First-principles data

Task: estimate the r2SCAN+U result for orthorhombic Sr7Cu16SnO24 (Pmm2, #25).
Answer: mean atomic volume 13.4 Å³/atom

Task: estimate the PET-MAD-S 1.6 (machine-learned potential) result for tetragonal BaZnCd6 (P4/mmm, #123) (under biaxial strain of +2% in the (110) plane).
Answer: mean atomic volume 26.0 Å³/atom

Q: What does r²SCAN give for AgZn2Ga8 (C2/m)?
A: The mean atomic volume is 18.6 Å³/atom.

Task: estimate the r²SCAN result for hexagonal Mn2Ge (P63/mmc, #194).
Answer: mean atomic volume 14.4 Å³/atom

Q: What does r2SCAN+rVV10 give for monoclinic CsCl4 (P21/c, #14)?
A: The mean atomic volume is 30.9 Å³/atom.

Q: What does PBEsol give for trigonal NaTlHg2Sb2 (P-3m1, #164)?
A: The mean atomic volume is 28.0 Å³/atom.

Task: estimate the PET-OMat-S (machine-learned potential) result for tetragonal Nb2FePtSn2 (I-42d, #122) (under biaxial strain of -3% in the (100) plane).
Answer: mean atomic volume 18.6 Å³/atom

Q: What does r²SCAN give for rhombohedral RbYIn2I6 (R3, #146)?
A: The mean atomic volume is 48.3 Å³/atom.